DFT results

Task: estimate the GGA-PBEsol result for AlScY₆N₈ (space group P2/m).
Answer: unit cell volume 211.2 Å³ and number of formula units Z 1

Q: What does r²SCAN give for CuPdHf (space group P4/nmm)?
A: The conventional cell volume (Z = 2) is 95.88 Å³.

Q: What does PET-OMAD-S+D3(BJ) (machine-learned potential) give for CuAu-ordered Ga₂PAs (space group P-4m2)?
A: The unit cell volume is 82.92 Å³ and the number of formula units Z is 1.

Q: What does GGA-PBEsol give for Nb₂TaZrN₄ (space group R-3m)?
A: The unit cell volume (hexagonal axes, 24 atoms) is 259.2 Å³.

Task: estimate the r²SCAN result for SmSb₂Te (space group Cmcm).
Answer: cell volume V (16 atoms) 489.9 Å³

Q: What does PET-OMat-S (machine-learned potential) give for platinum (space group R-3m)?
A: The conventional cell volume (hexagonal axes, 9 atoms) is 141.1 Å³.

Q: What does r²SCAN give for BaO₂·8H₂O (space group C2/c)?
A: The conventional cell volume (108 atoms) is 941.8 Å³.

Q: What does r²SCAN give for Co₂Zr₅Ge (space group I4/mcm)?
A: The volume of the conventional unit cell is 597.1 Å³ and the number of formula units Z is 4.